When Fe on Nb's site in Ba4Nb2TeO12 (space group R3m) (site 3a at 0 0 0.29) is calculated with DD-RSH-CAM, the (0/-) acceptor level above the valence band is 0.81 eV, the (0/-) acceptor level below the conduction band is 4.85 eV, the (-/2-) double acceptor level above the valence band is 0.88 eV, the (-/2-) double acceptor level below the conduction band is 4.78 eV, the (2-/4-) transition level above the valence band is 3.95 eV and the (2-/4-) transition level below the conduction band is 1.71 eV.

We ran r2SCAN on La4InSi (space group P21/m) and found that its magnetisation μ_0M is 0.026 T and its spin polarisation at the Fermi level is 12 %.

We ran r2SCAN on Mg2Ni3Sn2 (space group R3m) and found that its K_0 is 106 GPa.

When Sc5GeTe4 (space group I4/m) is calculated with r2SCAN, the one-dimensional rms displacement of Sc atoms at 298 K is 0.104 Å, the one-dimensional rms displacement of Ge atoms at 298 K is 0.093 Å and the one-dimensional rms displacement of Te atoms at 298 K is 0.090 Å.

When the (001) surface of δ′-SrSiO3 (space group P21/c) (ending in O over SrO, from the bulk band edges) is calculated with HSE06, the surface EA is 1.00 eV.

When Zr2PtPd (space group Amm2) is calculated with optB88-vdW (remark: doubtful: it includes the strain energy of another functional's geometry), the ΔE_f is -0.93 eV/atom.

We ran r2SCAN+rVV10 on Hf5Bi4 (space group I4/m) and found that its calculated density is 12.4 g/cc.

We ran r2SCAN+rVV10 on In4SbTe3 (space group I4/mmm) and found that its band center ε_5p − E_F of occupied Sb states is -2.71 eV, its n(Te 5s) per atom summed over filled states is 1.7, its band center ε_5s − E_F of occupied Te states is -11.63 eV, its n(Te 5p) per atom summed over filled states is 4.3 and its band center ε_5p − E_F of occupied Te states is -3.29 eV.

When Ag2CuSbTe4 (space group I-42m) is calculated with mTASK, the calculated band gap E_g is 0.00 eV.

When YbReSi2O7 (space group C2) is calculated with HSE06, the calculated band gap E_g is 0.84 eV.

We ran r2SCAN on Cr4Al3 (space group I4/mmm) and found that its average Bader volume of Cr is 14.2 Å3 and its average Bader volume of Al is 12.6 Å3.

When RhPt2Ag (space group P4/mmm) is calculated with r2SCAN, the ρλ product along the least favorable axis is 11.8 ×10⁻¹⁶ Ω m² and the degree of spin polarization of the current is 9 %.

When the Nb2C(100)/Ba2CaWO6(101) contact is calculated with r2SCAN+rVV10 with HSE06 band edges (remark: this method failed a lab check: a barrier's change between two metals on one substrate), the n-type Schottky barrier height is 0.0161 eV and the p-type Schottky barrier height is 4.23 eV.

We ran r2SCAN with HSE06 band edges on bismuth-site tin (Sn_Bi) in rooseveltite (BiAsO4) (in the growth that favours it most) and found that its E_f(q = 0, E_F = E_VBM) is 2.02 eV and its E_f(q = -1, E_F = E_VBM) is 4.36 eV.

We ran r2SCAN+rVV10 on non-crystalline 25.2Al2O3·21.1Ta2O5·37.4HfO2·16.3La2O3 (remark: a learned potential made the glass) and found that its harmonic heat capacity at 500 K is 0.408 kJ/(kg K) and its harmonic heat capacity at 600 K is 0.424 kJ/(kg K).

When a HfSe3/BiITe heterobilayer is calculated with r2SCAN+rVV10, the areal binding energy is 13.94 meV Å⁻², the d_interlayer is 3.618 Å and the interface dipole Δ is -0.031 eV.

We ran r2SCAN on SrMnNb2N4 (space group Cmcm) and found that its Mn–N nearest-neighbor distance is 1.91 Å, its Nb–N nearest-neighbor distance is 2.01 Å and its Sr–N nearest-neighbor distance is 2.48 Å.

We ran r2SCAN+U on InVO3 (space group P6_3mc) and found that its V/N is 11.9 A^3/atom.

We ran r2SCAN on Eu3Sb5O12 (space group I-43m) and found that its K_0 is 65 GPa.

When CuMnTeO6 (space group P4_2nm) (at 300 K) is calculated with r2SCAN+U, the cubic anharmonic force as a percentage of the harmonic force at classical thermal displacements is 15, the Γ_4ph as a percentage of Γ_total for heat-carrying phonons is 4 and the 100 × κ_C/(κ_P + κ_C) is 3.

When La3Pd4Ag4 (space group Immm) is calculated with SevenNet-0 (machine-learned potential), the ΔE_f is -0.54 eV/atom.

When Ir4Si5(001) with an In(101) overlayer, coincidence cell 2 is calculated with r2SCAN+rVV10, the ideal work of separation is 2.09 J/m^2, the shortest interatomic distance across the interface is 2.77 Å and the ΔΦ (film relative to the substrate) is -0.783 eV.

We ran r2SCAN+D3(BJ) on Mo3PtS7Te (space group Pm) (+2.4% uniaxial strain along [100]) and found that its energy relative to the unstrained structure is 5.164 meV per atom and its uniaxial stress σ (positive in tension) is 3.509 GPa.

When LiCa2SbO (space group P4/mmm) is calculated with MACE-MPA-0 (machine-learned potential), the K_0 is 57 GPa.

We ran r2SCAN on ordered InP0.6As0.2Sb0.2 (space group R3m) and found that its lowest optical-branch frequency at the BZ center (negative for an imaginary mode) is 30.16 cm⁻¹ and its basal-plane (⊥ c) lattice thermal conductivity at room temperature is 14.56 W/m-K.

We ran r2SCAN on Sc2Rh2Zn (space group C2/c) and found that its K_0 is 114 GPa.

We ran r2SCAN+U on NiIrSbO6 (space group P4_2nm) (remark: without LO-TO splitting) and found that its maximum zone-center phonon frequency (no LO-TO splitting) is 780 cm⁻¹.

When YMg2GeN (space group P4/mmm) is calculated with r2SCAN, the total solar absorptance of an opaque surface is 58 %, the visible light transmittance of a 10 nm film is 29 %, the width of the energy range where the principal components of Re ε differ in sign is 0.00 eV and the interband ε_2 averaged over 800–2500 nm is 12.

We ran r2SCAN+rVV10 on Tl2UGeSe4 (space group P2/m) and found that its mean Bader effective charge Q_B of Tl is 0.55 e, its mean Bader effective charge Q_B of U is 1.93 e, its mean Bader effective charge Q_B of Ge is 0.76 e and its mean Bader effective charge Q_B of Se is -0.95 e.

We ran r2SCAN+rVV10 on NaMg2AlTe4 (space group Pmn2_1) and found that its n(Al 3p) per atom summed over filled states is 1.8, its n(Te 5s) per atom summed over filled states is 1.8, its barycentre of the filled part of the Te 5s band referenced to the valence band edge E_v is -10.03 eV, its n(Te 5p) per atom summed over filled states is 5.0 and its barycentre of the filled part of the Te 5p band referenced to the valence band edge E_v is -1.40 eV.

We ran r2SCAN+rVV10 on Tl6Br5F (space group C2/m) and found that its hole effective mass along a direction 9° from [10−1] is 0.35 m₀, its hole effective mass along a direction 11° from [101] is 0.47 m₀ and its hole effective mass along b is 0.68 m₀.

We ran r2SCAN+U+rVV10 on CsPmMnBr6 (space group P312) and found that its ab-plane hole mass is 7.0 m₀ and its effective mass of holes in the c direction is 9.6 m₀.